Calculations on langasite-type BTGS with r2SCAN meta-GGA yield a main component Vzz of the EFG tensor at Si of -2.35 ×10²¹ V/m² and a (Vxx − Vyy)/Vzz at the Si site of 0.00.

With r2SCAN meta-GGA, we obtain for NbPt in P2/m (on the lattice of NbCu) a wavenumber of the lowest-lying optical phonon at the Brillouin zone centre (negative if imaginary) of 101.1 1/cm.

With HSE06+SOC, we obtain for holes in Ca6Ge2O in Fm-3m a thermopower S with 1e+18 carriers/cm³ at 300 K of 607 μV/K, a thermopower S with 1e+19 carriers/cm³ at 300 K of 409 μV/K, a thermopower S with 1e+20 carriers/cm³ at 300 K of 220 μV/K and a thermopower S with 1e+21 carriers/cm³ at 300 K of 87 μV/K.

Calculations on La3RuSn in Pm-3m with r2SCAN meta-GGA yield a Poisson's ratio (Voigt–Reuss–Hill average) of 0.286, a longitudinal wave velocity of the polycrystalline aggregate of 3.781 km/s, a shear sound speed (polycrystalline) of 2.069 km/s and a Debye characteristic temperature from elastic data of 216.2 K.

With r2SCAN+rVV10, we obtain for IrCs₂Br₄Cl₂ in I4/mmm (300 K) a frequency at 50% cumulative lattice thermal conductivity of 25 1/cm and a frequency at 90% cumulative lattice thermal conductivity of 57 1/cm.

Calculations on U₂PaCs₃Te₆ in C2/m with r2SCAN+rVV10 yield a magnitude of ms(Pa) with SOC of 1.28 Bohr magnetons and a magnitude of ms(U) with SOC of 2.65 Bohr magnetons.

Calculations on L12 AgCu3 in Pm-3m (on the lattice of PdCu3) with r2SCAN meta-GGA yield a density of states within about 0.2 eV of the Fermi energy of 0.315 states/eV per atom.

Calculations on the MgGeN₂ (010)/AlGaN₂ (100) [wurtzite (11-20)] interface with r2SCAN+rVV10 with HSE06 band edges yield a valence band offset of MgGeN₂ with respect to AlGaN₂ of -0.248 eV and a conduction band offset of MgGeN₂ with respect to AlGaN₂ of -0.471 eV.